With r2SCAN, we obtain for Ca2LaSbO6 (Pc) (remark: signs depend on the cell's orientation) an electrooptic constant r<sub>62</sub> of 0.83 pm/V, an electrooptic constant r<sub>53</sub> of 0.46 pm/V, an electrooptic constant r<sub>33</sub> of -0.41 pm/V and an electrooptic constant r<sub>21</sub> of 0.12 pm/V. With r2SCAN, we obtain for Ba<sub>2</sub>TeO<sub>5</sub> (C2, no. 5) (remark: signs depend on the cell's orientation) an electrooptic constant r<sub>22</sub> of 0.91 pm/V, an electrooptic constant r<sub>63</sub> of -0.77 pm/V, an electrooptic constant r<sub>52</sub> of -0.68 pm/V, an electrooptic constant r<sub>41</sub> of -0.53 pm/V, an electrooptic constant r<sub>32</sub> of -0.40 pm/V and an electrooptic constant r<sub>43</sub> of -0.40 pm/V.